Simulation summary

Calculations on Rb2CdP2O7 in P21/c with r2SCAN yield a theoretical smallest direct gap of 4.33 eV.
Calculations on a film of hexagonal MoTe2(0001) on antifluorite Li2O(111) with r2SCAN+rVV10 with HSE06 band edges yield a valence band offset ΔEv (positive if lower in Li2O) of 0.262 eV and a conduction band offset ΔEc (positive if lower in Li2O) of -5.20 eV.
Calculations on Cs2Mo3O9(SeO3) in P63 with r2SCAN yield an average self-force constant of Cs of 27 N/m, an average self-force constant of Mo of 739 N/m, an average self-force constant of Se of 530 N/m and an average self-force constant of O of 249 N/m.
With r2SCAN, we obtain for CoPd9Zn2 in P4/mmm a ρλ figure of merit along the worst transport axis of 24.2 ×10⁻¹⁶ Ω m².
With HSEsol, we obtain for KLaMgTeO6 in I-4 a volume of 12.1 Å3/atom.
With r2SCAN+rVV10, we obtain for amorphous La59Si30Al11 oxide (remark: a learned potential made the glass; this method failed its lab check; its conductivities tend to be low) a κAF at 600 K of 0.729 W m⁻¹ K⁻¹.
Calculations on LaY2InC in P4/mmm with r2SCAN yield an ε2^inter(0.5 eV) of 24, an ε2^inter(0.75 eV) of 20, an ε2^inter(1 eV) of 16, an ε2^inter(1.25 eV) of 16, an ε2^inter(1.5 eV) of 19 and an ε2^inter(2 eV) of 18.
With HSE06, we obtain for Ga2Te5 in I4/m (+2.25% uniaxial strain along [100]) a lowest q = 0 optical phonon frequency ν_opt (minus sign if imaginary) of 63.29 cm-1.